Calculated properties

Calculations on the NiTe₂(0001)/Nb₂O₅(100) interface with r2SCAN+rVV10 yield a shortest interfacial contact distance of 3.02 Å and an interfacial dipole shift of -0.334 eV.

With r2SCAN+rVV10, we obtain for monoclinic Cu₈K₄Te₁₁ (No. 12) a Te 5p orbital occupancy per atom of 4.6 and a normalized first moment of the occupied Te 5p projected density of states about E_F of -3.35 eV.

With r2SCAN+rVV10 with HSE06 band edges, we obtain for the Bi₂Al₄O₉(001)/Bi₂Se₃O₁₀(100) interface a valence-band edge of Bi₂Al₄O₉ above that of Bi₂Se₃O₁₀ of 0.95 eV.

With HSE06 with spin–orbit coupling, we obtain for free holes in monoclinic Li₃ScB₂O₆ (No. 14) a maximum S²σ/τ at room temperature of 13 ×10¹⁰ W/(m K² s), a maximum S²σ/τ at 600 K of 22 ×10¹⁰ W/(m K² s) and a maximum S²σ/τ at 900 K of 23 ×10¹⁰ W/(m K² s).